Calculated properties

HSE06 + SOC predicts that holes in Al4GeO8 (C2/m) (remark: The holes are so heavy that they may hop rather than move in bands, which the calculation assumes) has a S (600 K, doping 1e+18 cm⁻³) of 766 μV/K, a S (600 K, doping 1e+19 cm⁻³) of 568 μV/K, a S (600 K, doping 1e+20 cm⁻³) of 369 μV/K and a S (600 K, doping 1e+21 cm⁻³) of 171 μV/K.
r2SCAN + SOC gives holes in monoclinic Mg2Si2As3P (C2) a S (600 K, doping 1e+18 cm⁻³) of 600 μV/K, a S (600 K, doping 1e+19 cm⁻³) of 408 μV/K, a S (600 K, doping 1e+20 cm⁻³) of 249 μV/K and a S (600 K, doping 1e+21 cm⁻³) of 127 μV/K.
r2SCAN + SOC gives electrons in monoclinic ordered In0.125Ga0.875N (Cm) a S (600 K, doping 1e+18 cm⁻³) of -355 μV/K, a S (600 K, doping 1e+19 cm⁻³) of -171 μV/K and a S (600 K, doping 1e+20 cm⁻³) of -53 μV/K.
r2SCAN + SOC predicts that electrons in GaNbO4 (P2/c) has a S (600 K, doping 1e+18 cm⁻³) of -724 μV/K, a S (600 K, doping 1e+19 cm⁻³) of -526 μV/K, a S (600 K, doping 1e+20 cm⁻³) of -333 μV/K and a S (600 K, doping 1e+21 cm⁻³) of -164 μV/K.
r2SCAN + SOC gives holes in tetragonal AgCu2TaSe4 (P-42m) a S (600 K, doping 1e+18 cm⁻³) of 640 μV/K, a S (600 K, doping 1e+19 cm⁻³) of 442 μV/K, a S (600 K, doping 1e+20 cm⁻³) of 253 μV/K and a S (600 K, doping 1e+21 cm⁻³) of 106 μV/K.
HSE06 + SOC predicts that electrons in tetragonal Ba2HfS4 (I4/mmm) has a S (600 K, doping 1e+18 cm⁻³) of -508 μV/K, a S (600 K, doping 1e+19 cm⁻³) of -310 μV/K and a S (600 K, doping 1e+20 cm⁻³) of -117 μV/K.
HSE06 + SOC predicts that electrons in monoclinic Ba2NbN3 (C2/c) has a S (600 K, doping 1e+18 cm⁻³) of -603 μV/K, a S (600 K, doping 1e+19 cm⁻³) of -406 μV/K, a S (600 K, doping 1e+20 cm⁻³) of -214 μV/K and a S (600 K, doping 1e+21 cm⁻³) of -82 μV/K.
r2SCAN + SOC gives electrons in orthorhombic ordered Ba0.2Sr0.8S (Immm) a S (600 K, doping 1e+18 cm⁻³) of -587 μV/K, a S (600 K, doping 1e+19 cm⁻³) of -389 μV/K, a S (600 K, doping 1e+20 cm⁻³) of -199 μV/K and a S (600 K, doping 1e+21 cm⁻³) of -65 μV/K.